Crystal, Space group, Method, Remark, Result
Ti3GeC, No. 63, r²SCAN, -, C11 267 GPa; C12 130 GPa; C13 118 GPa; C22 224 GPa; C23 92.4 GPa; C33 348 GPa
Y3Co4Al4, No. 217, r²SCAN, -, C11 131 GPa; C12 56.8 GPa; C44 42.6 GPa
Zr(AsO4)F, No. 12, r²SCAN, -, C11 212 GPa; C12 51.9 GPa; C13 104 GPa; C22 271 GPa; C23 54.2 GPa; C33 237 GPa
SrAu2S4, No. 88, r²SCAN, -, C16 11.7 GPa
HfTi2Mn, No. 71, r²SCAN, -, C44 78.4 GPa; C55 70.9 GPa; C66 51.8 GPa
Mn5B2P, No. 140, r²SCAN, -, C11 372 GPa; C12 102 GPa; C13 114 GPa; C33 268 GPa; C44 160 GPa; C66 148 GPa
CdBeS2, No. 122, r²SCAN, -, C11 117 GPa; C12 62.1 GPa; C13 61.2 GPa; C33 91.4 GPa; C44 47.3 GPa; C66 46.1 GPa
La2Zn3Al5, No. 115, r²SCAN, -, C11 137 GPa; C12 32.6 GPa; C13 57.7 GPa; C33 121 GPa; C44 61.5 GPa; C66 52.0 GPa
Y2Pd4GeSi3, No. 115, r²SCAN, -, C11 187 GPa; C13 120 GPa; C33 187 GPa; C66 35.6 GPa
ScHf5Zn6, Immm, r²SCAN, -, C11 212 GPa; C12 102 GPa; C13 39.7 GPa; C22 149 GPa; C23 101 GPa; C33 210 GPa
Ti4IrIn, No. 12, r²SCAN, -, C44 92.2 GPa; C55 82.2 GPa; C66 113 GPa; C15 -37.8 GPa; C25 -0.3 GPa; C35 39.8 GPa
Pd2OF3, No. 6, PBEsol+U, -, C44 28.5 GPa; C55 75.2 GPa; C66 16.9 GPa; C15 -9.6 GPa; C25 -2.9 GPa; C35 1.3 GPa
Ba4GeP, No. 123, r²SCAN, -, C11 43.3 GPa; C12 27.2 GPa; C13 10.5 GPa; C33 60.3 GPa; C44 7.0 GPa; C66 24.0 GPa
Zr4InGe, No. 124, r²SCAN, -, C11 171 GPa; C12 76.6 GPa; C13 75.9 GPa; C33 210 GPa; C44 87.8 GPa; C66 64.2 GPa
SrNiTi(PO4)3, No. 146, r2SCAN+U, -, C15 2.4 GPa
MoO3, No. 7, r2SCAN+rVV10, elastically unstable, C46 25.3 GPa
Y2RuAuAl4, No. 38, r²SCAN, -, C11 147 GPa; C12 88.6 GPa; C13 46.9 GPa; C22 175 GPa; C23 71.7 GPa; C33 135 GPa
MnVP2O7, No. 5, r2SCAN+U, -, C44 92.0 GPa; C55 74.0 GPa; C66 40.9 GPa; C15 -10.1 GPa; C25 31.0 GPa; C35 15.3 GPa
TiPtAl, No. 194, r²SCAN, -, C11 313 GPa; C12 149 GPa; C13 110 GPa; C33 206 GPa; C44 34.2 GPa
Sc2ON, No. 15, r²SCAN, -, C46 -1.6 GPa
LaMn2PN, Cmcm, r²SCAN, -, C11 209 GPa; C12 65.8 GPa; C13 75.2 GPa; C22 232 GPa; C23 27.9 GPa; C33 199 GPa
Y5SeS5, No. 12, r²SCAN, -, C46 -1.5 GPa
Zr4RhGe, No. 97, r²SCAN, -, C11 195 GPa; C12 101 GPa; C13 106 GPa; C33 161 GPa; C44 45.5 GPa; C66 19.2 GPa
La2WCrC3, No. 8, r²SCAN, -, C44 76.6 GPa; C55 61.3 GPa; C66 86.8 GPa; C15 -14.0 GPa; C25 -2.1 GPa; C35 22.8 GPa
NdAuSb, No. 194, r²SCAN, -, C11 138 GPa; C12 75.4 GPa; C13 45.7 GPa; C33 94.7 GPa; C44 48.4 GPa
TmCoIn5, No. 123, r²SCAN, -, C11 138 GPa; C12 45.5 GPa; C13 51.9 GPa; C33 136 GPa; C44 34.5 GPa; C66 42.5 GPa
Cs3BiV2O8, No. 164, r²SCAN, -, C11 102 GPa; C12 37.7 GPa; C13 26.4 GPa; C33 57.1 GPa; C44 12.2 GPa; C14 -8.9 GPa
K2CeBr2Cl4, No. 12, r2SCAN+rVV10, -, C11 21.7 GPa; C12 10.5 GPa; C13 11.8 GPa; C22 23.8 GPa; C23 7.5 GPa; C33 18.1 GPa
Ba2CaAg3Sn4, P-4m2, r²SCAN, -, C11 56.5 GPa; C12 38.0 GPa; C13 41.3 GPa; C33 61.9 GPa; C44 20.8 GPa; C66 22.2 GPa
Mn4(P4O13)(PO4)(P2O7), No. 2, r2SCAN+U, -, C24 6.1 GPa; C25 -2.1 GPa; C26 12.3 GPa; C34 20.8 GPa; C35 12.5 GPa; C36 10.0 GPa
VAlB4, No. 191, r²SCAN, -, C11 631 GPa; C12 87.9 GPa; C13 38.9 GPa; C33 446 GPa; C44 108 GPa
petedunnite (CaZnSi2O6), C2/c, r²SCAN, -, C46 5.7 GPa